Simulation summary

CrMo2V (Fm-3m) / r2SCAN / interband ε2 (0.5 eV) 59 / interband ε2 (0.75 eV) 45 / interband ε2 (1 eV) 48 / interband ε2 (1.25 eV) 40 / interband ε2 (1.5 eV) 33 / interband ε2 (2 eV) 33
lithium iron arsenide (P4/nmm) / r2SCAN / interband ε2 (0.5 eV) 3.3 / interband ε2 (0.75 eV) 3.3 / interband ε2 (1 eV) 6.8 / interband ε2 (1.25 eV) 14 / interband ε2 (1.5 eV) 14 / interband ε2 (2 eV) 16
Pd12Sc3Sn (P4/mmm) / r2SCAN / interband ε2 (3 eV) 13 / interband ε2 (5 eV) 7.2
Al2CoSi2 (C2/m) / r2SCAN / interband ε2 (3 eV) 21 / interband ε2 (5 eV) 15
BaIrSn3 (I4mm) / r2SCAN / interband ε2 (0.5 eV) 44 / interband ε2 (0.75 eV) 30 / interband ε2 (1 eV) 39 / interband ε2 (1.25 eV) 44 / interband ε2 (1.5 eV) 23 / interband ε2 (2 eV) 16
Ca2MgRh2 (P4/mbm) / r2SCAN / interband ε2 (0.5 eV) 17 / interband ε2 (0.75 eV) 12 / interband ε2 (1 eV) 22 / interband ε2 (1.25 eV) 29 / interband ε2 (1.5 eV) 26 / interband ε2 (2 eV) 19
TiIr6Ga5 (Immm) / r2SCAN / interband ε2 (3 eV) 17 / interband ε2 (5 eV) 8.8
SrAg6In4 (P-6) / r2SCAN / interband ε2 (0.5 eV) 112 / interband ε2 (0.75 eV) 68 / interband ε2 (1 eV) 41 / interband ε2 (1.25 eV) 27 / interband ε2 (1.5 eV) 16 / interband ε2 (2 eV) 9.0
Bi2Pd8Zn (C2/m) / r2SCAN / interband ε2 (3 eV) 12 / interband ε2 (5 eV) 6.1
BiSc6Se5 (C2/m) / r2SCAN / interband ε2 (3 eV) 8.2 / interband ε2 (5 eV) 8.0
Au3GeY4 (Pmm2) / r2SCAN / interband ε2 (3 eV) 6.8 / interband ε2 (5 eV) 8.4
HfSe (P-6m2) / r2SCAN / interband ε2 (3 eV) 15 / interband ε2 (5 eV) 8.2
Ni8RhTe8 (Fm-3m) / r2SCAN / interband ε2 (3 eV) 8.2 / interband ε2 (5 eV) 7.1
AlBa2GaZn6 (C2/m) / r2SCAN / interband ε2 (3 eV) 12 / interband ε2 (5 eV) 4.3
GaS2V (P-6m2) / r2SCAN / interband ε2 (3 eV) 7.6 / interband ε2 (5 eV) 10
Al4IrPtY2 (Amm2) / r2SCAN / interband ε2 (0.5 eV) 38 / interband ε2 (0.75 eV) 30 / interband ε2 (1 eV) 23 / interband ε2 (1.25 eV) 19 / interband ε2 (1.5 eV) 18 / interband ε2 (2 eV) 20